1. CaPt2Au10 (space group No. 69): r2SCAN total DOS at the Fermi energy calculated with SOC 0.25 per eV per atom
2. V5Zn (space group No. 65), fixed V5Au cell: HSE06 lowest zone-centre optic mode frequency (negative when imaginary) 131.2 1/cm